Computed values

Ca4AuSnN2 (Amm2), (010) facet, 3.5 Å slab
functional: r2SCAN+SOC
remark: doubtful: the cells may differ in a second way, such as a distortion that only some of them made, so their differences needn't come from the stated change
density of states within about 0.2 eV of the Fermi level: 0.472 states/eV per atom

NiAgCu3 (Imm2), +3% equibiaxial strain in (001)
functional: MS1
density of states within about 0.2 eV of the Fermi level: 0.442 states/eV per atom

Bi2N (R-3m)
functional: r2SCAN+D3(BJ)
density of states within about 0.2 eV of the Fermi level: 0.472 states/eV per atom
shear modulus (Hill average): 19.34 GPa
Young's modulus (Hill average): 52.83 GPa
elastic constant C11: 122.3 GPa
elastic constant C12: 57.82 GPa
elastic constant C13: 43.18 GPa

MoPt2 (Immm)
functional: DFT (LDA)
density of states within about 0.2 eV of the Fermi level: 0.602 states/eV per atom
mean Fermi velocity: 5.422 10⁵ m/s

VMn2Al5 (I4/mmm)
functional: DFT-PBEsol
density of states within about 0.2 eV of the Fermi level: 0.441 states/eV per atom
spin polarisation near the Fermi level: -42.48 %
shear modulus (Hill average): 91.78 GPa
Young's modulus (Hill average): 224.9 GPa
elastic constant C11: 227.5 GPa
elastic constant C12: 101.3 GPa

Nb4B2SnAs (P-6m2), (11-20) surface, 5.0 Å film
functional: r2SCAN+SOC
density of states within about 0.2 eV of the Fermi level: 0.486 states/eV per atom

HgGa4P4Te (R3m), -3.6% biaxial strain in the (0001) plane, other dimensions held
functional: DFT (LDA)
density of states within about 0.2 eV of the Fermi level: 0.141 states/eV per atom
energy relative to the unstrained cell: 32.18 meV/atom
mean in-plane stress, positive in tension: -6.902 GPa

Mg6IrAg2 (P-3m1)
functional: DFT-HSE06
density of states within about 0.2 eV of the Fermi level: 0.326 states/eV per atom

Ta3VRh4 (I4/mmm)
functional: DFT-PBEsol
density of states within about 0.2 eV of the Fermi level: 0.867 states/eV per atom

Ta2CrFe (Fm-3m)
functional: DFT-PBEsol
density of states within about 0.2 eV of the Fermi level: 0.500 states/eV per atom
mean Fermi velocity: 3.025 10⁵ m/s

L10 AuCu, -1.5% equibiaxial strain in (100)
functional: DFT-r2SCAN
density of states within about 0.2 eV of the Fermi level: 0.285 states/eV per atom
mean Fermi velocity: 11.83 10⁵ m/s
energy relative to the unstrained cell: 2.762 meV/atom
mean in-plane stress, positive in tension: -1.546 GPa

Ti2GaC MAX phase (P63/mmc), +3% equibiaxial strain in (11-20)
functional: vdW-DF3-opt2
density of states within about 0.2 eV of the Fermi level: 0.361 states/eV per atom

MgNbRuNi (F-43m)
functional: HSEsol
density of states within about 0.2 eV of the Fermi level: 0.679 states/eV per atom
mean Fermi velocity: 4.138 10⁵ m/s

Sc6Ga2O (Fm-3m), on the lattice of Sc6Al2O
functional: DFT-r2SCAN
density of states within about 0.2 eV of the Fermi level: 1.063 states/eV per atom

BaFeO3 (Pm-3m), ε_biax = -2.25% in the (001) plane, all other strains zero
functional: BEEF-vdW
density of states within about 0.2 eV of the Fermi level: 0.239 states/eV per atom
spin polarisation near the Fermi level: -20.79 %
largest spin moment on one atom: 2.872 μB
energy relative to the unstrained cell: 13.47 meV/atom
mean in-plane stress, positive in tension: -8.015 GPa

BaAu3Ga (I4mm)
functional: DFT-r2SCAN
density of states within about 0.2 eV of the Fermi level: 0.427 states/eV per atom
Drude plasma energy (mean over directions): 4.041 eV
Drude plasma energy (in the basal plane): 4.325 eV
Drude plasma energy (along c): 3.401 eV
resistivity times mean free path, ρλ (mean over directions): 20.89 10⁻¹⁶ Ω m²
resistivity times mean free path, ρλ (in the basal plane): 18.84 10⁻¹⁶ Ω m²

NbTaSi2C4 (P3m1), -0.8% uniaxial strain along [11-20]
functional: r2SCAN+SOC
density of states within about 0.2 eV of the Fermi level: 0.352 states/eV per atom
energy relative to the unstrained cell: 0.865 meV/atom
uniaxial stress, positive in tension: -2.800 GPa

MoMn2Al (P4/mmm)
functional: DFT-r2SCAN
remark: doubtful
density of states within about 0.2 eV of the Fermi level: 0.594 states/eV per atom
mean Fermi velocity: 3.317 10⁵ m/s
spin polarisation near the Fermi level: 40.35 %
shear modulus (Hill average): 59.18 GPa
Young's modulus (Hill average): 152.4 GPa
elastic constant C11: 156.7 GPa

Ta4Ti3 (P6/mmm)
functional: r2SCAN+SOC
density of states within about 0.2 eV of the Fermi level: 1.537 states/eV per atom

LaAu4 (I4/mmm)
functional: optB86b-vdW
density of states within about 0.2 eV of the Fermi level: 0.352 states/eV per atom

MgTiAu4 (P4/mmm), (101) facet, 12.7 Å slab
functional: DFT-PBEsol
density of states within about 0.2 eV of the Fermi level: 0.788 states/eV per atom

cubic perovskite BaNbO3 (Pm-3m)
functional: DFT-HSE06
density of states within about 0.2 eV of the Fermi level: 0.175 states/eV per atom

La4P3Sb (Cmmm), on the lattice of Y4P3Sb
functional: rVV10+U
density of states within about 0.2 eV of the Fermi level: 0.161 states/eV per atom

HfIrGa5 (P4/mmm)
functional: DFT-HSE06
density of states within about 0.2 eV of the Fermi level: 0.311 states/eV per atom